r2SCAN+rVV10 gives Cs$_3$LaBi$_2$S$_6$ in C2/m, #12 an E(VB) − E(VB−1) of 0.18 eV.
PET-MAD-S 1.6 (machine-learned potential) predicts that Ag$_5$F$_4$Cl in I4/m, #87 has a lowest zone-center optical phonon frequency (negative if imaginary) of -39.46 1/cm.
DFT-PBEsol gives Na$_2$Pt in Fm$\bar{3}$m, #225 a volume of 25.3 Å^3/atom.
DFT-r2SCAN gives Pb$_4$Zr$_3$TiO$_{12}$ in P1, #1 a powder SHG coefficient of 5.81 pm/V, a maximum SHG coefficient d for parallel pump and harmonic polarizations of 10.0 pm/V and a Miller coefficient of 0.053 pm/V.
In experiments on Sb (R-3m), the transverse speed of sound is 1.73 km/s (293 K) and the Debye temperature is 200 K (0 to 300 K, approximate value). In experiments on Sb (α-As type, R-3m), the longitudinal speed of sound is 3140 m/s. r2SCAN+rVV10 gives Sb in Im-3m (remark: metallic, and in good metals electrons carry most of the heat) a Pugh ratio (K/G) of 3.12, a v$_l$ of 3.55 km/s, a shear sound velocity of 1.68 km/s, an average sound velocity of 1.89 km/s, a Debye temp. of 189 K and a minimum lattice thermal conductivity κ$_{min}$ of 0.43 W/m-K.
r2SCAN+U gives La$_2$MoO$_5$ in I4/m, #87 a Mo NQCC (absolute value) of 11.7 MHz and a highest Mo NQR frequency of 3.50 MHz.
r2SCAN+rVV10 predicts that KPb2Cl5 in P21/c has a hole eff. mass (13° from ab-plane normal) of 1.4 m_0, an effective mass of holes in the b direction of 2.9 m_0 and an effective hole mass along a direction 13° from the a axis of 4.2 m_0.
DFT-r2SCAN predicts that HfTiSi$_2$O$_8$ in I$\bar{4}$m2, #119 has an rms thermal displacement of O atoms parallel to c at 298 K of 0.065 Å and a u$_{rms}$ of O perpendicular to c at 298 K of 0.077 Å.
GFN1-xTB (tight binding) predicts that Cu$_7$Ge in Fm$\bar{3}$m, #225 (+0.75% [110]/[001] shear strain) has a total energy per atom referenced to zero strain of 0.072 meV/atom and a shearing stress of 0.188 GPa.
r2SCAN+rVV10 gives C5H9GdN2O8 in C2221 a net magnetic moment μ of 0.00 μ_B/atom.
r2SCAN+U predicts that Cu$_2$ZnNiO$_5$ in Cm, #8 (remark: the magnetic order is undecided) has a highest magnetic moment on any atom of 1.65 Bohr magnetons, a volume magnetization μ$_{0M}$ of 0.07 T, a magnitude of the spin polarization at the Fermi level of 8 % and an E(lowest non-FM order) − E(FM) of -63 meV per magnetic atom.
HSE06 + spin-orbit coupling predicts that mobile electrons in C$_2$H$_5$KN$_3$O$_4$PS in P$\bar{1}$, #2 has a thermoelectric power (TEP) at 600 K with doping of 1e+18 per cubic centimetre of -727 uV/K, a thermoelectric power (TEP) at 600 K with doping of 1e+19 per cubic centimetre of -529 uV/K, a thermoelectric power (TEP) at 600 K with doping of 1e+20 per cubic centimetre of -330 uV/K and a thermoelectric power (TEP) at 600 K with doping of 1e+21 per cubic centimetre of -125 uV/K.
DFT-r2SCAN predicts that TaWSi in Fmmm, #69 has a modulus of elasticity in shear of 124 GPa and a tensile modulus of 322 GPa.
r2SCAN+rVV10 predicts that C$_{16}$H$_{18}$N$_4$Na$_2$O$_{12}$V$_2$ in P$\bar{1}$, #2 has an electron effective mass m* of 0.95 m_0.
DFT-r2SCAN predicts that CuGa$_2$AsSe$_2$ in Cmc2$_1$, #36 has an electron–LO-phonon coupling constant α$_e$ of 0.106, a conduction-band polaron binding energy of 3.0 meV, an electron effective mass including polaronic renormalisation of 0.071 m_0 and an average LO phonon energy of 28 meV.
DFT-r2SCAN gives K$_2$PbCu(NO$_2$)$_6$ in Fmmm, #69 an elastic tensor component C$_{44}$ of 6.1 GPa, an elastic tensor component C$_{55}$ of 4.7 GPa and an elastic tensor component C$_{66}$ of 9.2 GPa.
SevenNet-l3i5 (machine-learned potential) predicts that Zr5TaIr2 in P-4m2 has a lowest zone-center optical phonon frequency (negative if imaginary) of 50.50 1/cm.
HISS predicts that the (0001) surface of Ta5W2 in R-3m (19.5 Å film) has a DOS within ~0.2 eV of E$_F$ of 0.826 states/eV per atom.
r2SCAN with HSE06's shift predicts that amorphous La78Zr22 oxide (remark: a learned potential made the glass) has a calculated optical band gap E$_g$ from the Tauc plot of 5.050 eV and a refractive index at 633 nm of 2.085.
DFT-r2SCAN gives Cu$_3$Te$_2$ in P$\bar{3}$m1, #164 a theoretical density of 7.581 g cm⁻³, an avg. NN distance r$_{NN}$ of 2.618 Å, a cell length a of 3.986 Å, a cell length c of 7.096 Å and a mean first-shell distance at the Cu site of 2.678 Å.
r2SCAN+rVV10 predicts that La$_6$SbAs$_3$Se$_2$ in C2/m, #12 has a resistivity × MFP, worst axis of 34.0 ×10⁻¹⁶ Ω m².
DFT-HSE06 gives Be$_2$HF$_3$ in C2, #5 a volume of 12.2 Å^3/atom.
DFT-HSE06 predicts that an interstitial H atom complexed with a B vacancy defect in cubic BAs (remark: at or just beyond a band edge in HSE06) has a trap level E$_t$ − E$_v$ (+/0) of -0.02 eV and a trap depth E$_c$ − E$_t$ (+/0) of 1.84 eV.
DFT-r2SCAN gives TaPd$_2$Pt$_5$ in I4/mmm, #139 a Pd NQCC (absolute value) of 23.8 MHz and a highest Pd NQR frequency of 7.13 MHz.